Simulation summary

LiAg2Si in Fm-3m; PET-OMAD-S (machine-learned potential); atomic volume: 14.7 Å³ per atom